Calculated properties

| compound | symmetry | method | result |
|---|---|---|---|
| HoTmO2(CN2) | P3m1 | r2SCAN | basal-plane hole effective mass 2.6 m_0; hole effective mass along [001] 3.7 m_0 |
| CoV3(PO4)4 | P1 | r²SCAN+U | hole effective mass at 2° from [110] 3.4 m_0; hole effective mass at 13° from [1−10] 11 m_0 |
| CoCrSbO6 | P42nm | r²SCAN+U | basal-plane hole effective mass 7.1 m_0; hole effective mass along [001] 18 m_0 |
| PbRe2O8 (lead(II) perrhenate) | P31m | r2SCAN | basal-plane hole effective mass 9.9 m_0; hole effective mass along [001] 1.7 m_0 |
| Na6GaAs3 | P-1 | r2SCAN | hole effective mass at 4 degrees from the crystallographic a direction 1.2 m_0; mh* (9° from b*) 2.5 m_0; effective hole mass along the ab-plane normal 37 m_0 |
| C16H14N2O3S2 | P-1 | r²SCAN+rVV10 | hole effective mass along the a axis 2.9 m_0 |
| C10H10O4 | P21/c | r²SCAN+rVV10 | hole effective mass along [001] 2.7 m_0; hole effective mass along [010] 8.0 m_0 |
| Nd2ZrSe5 | Pnma | r2SCAN | hole effective mass along [001] 0.36 m_0; hole effective mass along [010] 0.61 m_0; hole effective mass along the a axis 0.88 m_0 |
| Rb2Cu2HfTe4 | C222 | r²SCAN+rVV10 | hole effective mass along [010] 0.48 m_0; hole effective mass along the a axis 1.2 m_0; hole effective mass along [001] 1.5 m_0 |
| C13H9IN2O6 | P-1 | r²SCAN+rVV10 | hole effective mass at 7° from [1−10] 2.0 m_0; hole effective mass at 4° from [110] 7.2 m_0 |
| BaNiF6 (barium hexafluoronickelate(IV)) | R-3m | r²SCAN+U | basal-plane hole effective mass 6.2 m_0; hole effective mass along [001] 3.0 m_0 |
| Sr4Ti3IrO12 | P4/m | r2SCAN | basal-plane hole effective mass 3.1 m_0; hole effective mass along [001] 3.0 m_0 |
| GeRuSe | Pmn21 | r2SCAN | hole effective mass along [001] 1.1 m_0; hole effective mass along [010] 1.1 m_0; hole effective mass along the a axis 1.6 m_0 |
| La2AmO5 | C2/c | r2SCAN | hole band mass in a direction inclined at 17° to [001] 5.2 m_0; effective mass of holes at 17° to the bc-plane normal 19 m_0; hole effective mass along [010] 25 m_0 |
| Ba3P3O10Cl | Pca21 | r2SCAN | hole effective mass along [010] 3.2 m_0; hole effective mass along [001] 7.8 m_0; hole effective mass along the a axis 12 m_0 |
| C6H3Ag2ClO4S | P21/c | r²SCAN+rVV10 | hole effective mass at 6° from [10−1] 5.3 m_0; hole eff. mass (20° from ab-plane normal) 11 m_0; hole effective mass along [010] 18 m_0 |